Computed values

MnPbSeTe in Pmn2₁, no. 31
functional: HSE06
remark: not the ground state
computed energy band gap: 0.86 eV

AgCuZnGeTe₄ in I4̄, no. 82, +1% biaxial strain in the (001) plane
functional: PBEsol
computed energy band gap: 0.00 eV

Zn2TiO4 in Imma
functional: r2SCANh
computed energy band gap: 2.82 eV
experimental value: Zn2TiO4 (cubic inverse spinel, Fd-3m): optical gap 3.56 eV (direct Tauc plot, phase assigned within multiphase powder, diffuse reflectance Tauc plot)

C6H5O4N3 in P-1
functional: HSE06
computed energy band gap: 3.25 eV

Ge3Bi2Te6 in R3m, at 4 GPa
functional: rVV10
computed energy band gap: 0.00 eV
experimental value: Ge3Bi2Te6 (R-3m) at ambient pressure: band gap 0.24 eV (0 K)

RbScSe₂ in P3̄m1, no. 164, on the lattice of KScSe2
functional: TASK
computed energy band gap: 2.40 eV

C₁₅H₁₇NO₄ in P1̄, no. 2
functional: HSE06
computed energy band gap: 3.90 eV

CaHfPt₂As₂ in P6₃/mmc, no. 194
functional: HSE06
computed energy band gap: 0.00 eV